DFT results

With r2SCAN+rVV10, we obtain for LiSb2F7 (space group Pnma) an isochoric specific heat at 298 K of 0.554 J/(g K).